At the PBEsol+SOC level, Ca substituting for Nb (3-fold site) in Ba5Nb4O15 (space group P-3m1) (1 in 4) shows a total spin magnetic moment of the cell of 3.002 μ_B, a highest spin moment of any atom of 0.799 μ_B and a max. abs. orbital moment on a single atom of 0.002 μ_B. According to r2SCAN meta-GGA, a V_Rb× center in rhombohedral In2ScRbCl6 (space group R3, #146) (simulation box of 40 atoms) has a total spin magnetic moment of the cell of 0.998 μ_B and a highest spin moment of any atom of 0.404 μ_B. According to EV93, a Pb_Li center in rhombohedral ThLiNSe (space group R-3m, #166) (1 out of 8) (remark: doubtful: the moment doesn't fit the electron count, so bands are partly filled on this k-mesh) has a total spin magnetic moment of the cell of 0.771 μ_B and a highest spin moment of any atom of 0.094 μ_B. At the GGA-PBEsol level, a V_P× center (site 3 of 3) in orthorhombic Al3InP3As (space group Pmm2, #25) (simulation box of 64 atoms) shows a total spin magnetic moment of the cell of 1 μ_B and a highest spin moment of any atom of 0.056 μ_B.